DFT results

When HfSnO₄ (#65) (-1.5% biaxial strain in the (001) plane) is calculated with HSE06, the computed lowest direct bandgap is 4.251 eV.
We ran r2SCAN on TiTa2Nb3 (C2/m) and found that its ε2^inter(3 eV) is 17 and its ε2^inter(5 eV) is 20.
We ran MN15 on MgHg₃S₂Te₂ (#6) and found that its computed E_gap is 1.47 eV.
We ran r2SCAN on Au5Bi4 (I4/mmm) and found that its zz component of the Bi electric-field-gradient tensor in its principal axis system is 34.1 ×10²¹ V/m², its bismuth electric field gradient (EFG) asymmetry parameter is 0.45, its absolute value of eQV_zz/h at the bismuth nucleus is 348 MHz and its maximum bismuth nuclear quadrupole resonance (NQR) frequency is 57.1 MHz.
When Na₃NdHo₂Se₆ (#12) is calculated with HSE06 (remark: 4f levels left out), the computed direct band gap is 3.07 eV.
When Cd₂SnSiAs₄ (#82) is calculated with SevenNet-l3i5 (machine-learned potential), the minimum optical phonon frequency ω_min at the Γ point (imaginary modes negative) is 46.04 1/cm.
We ran r2SCAN+rVV10 on Ba₂Pd₅Bi₃ (#72) and found that its occupation n_5p per Ba atom is 6.0, its barium 5p band centre (filled states only, Fermi level at zero) is -13.57 eV, its occupation n_4d per Pd atom is 9.5, its palladium 4d band centre (filled states only, Fermi level at zero) is -2.70 eV, its occupation n_6s per Bi atom is 1.7 and its bismuth 6s band centre (filled states only, Fermi level at zero) is -11.27 eV.
When electrons in BaZnP2O7 (P-1) is calculated with r2SCAN with spin–orbit coupling, the Seebeck coefficient S at T = 900 K and doping concentration 1e+18 cm⁻³ is -561 uV/K, the Seebeck coefficient S at T = 900 K and doping concentration 1e+19 cm⁻³ is -364 uV/K and the Seebeck coefficient S at T = 900 K and doping concentration 1e+20 cm⁻³ is -178 uV/K.
When the hydrogen interstitial in AgZn₂AlSe₄ (#121) is calculated with HSE06, the (-/+) transition level above the valence band is 1.59 eV and the (-/+) transition level below the conduction band is 0.62 eV.
We ran r2SCAN on Ca₂MgAl₃ (#166) and found that its CIELAB lightness L* is 81, its a* coordinate in CIELAB color space is 5, its CIELAB b* is 1 and its C* (CIELAB color) is 5.
When YNi₇O₁₂ (#204) is calculated with Meep, on r2SCAN, the wire-grid PER at 193 nm is 10.9 dB and the TM transmittance of the wire-grid polarizer at 193 nm is 29 %.
When LaPtAgAl₂ (#129) is calculated with r2SCAN, the nearest-neighbour Pt–Al distance is 2.48 Å, the nearest-neighbour Ag–Al distance is 2.66 Å and the nearest-neighbour La–Pt distance is 3.34 Å.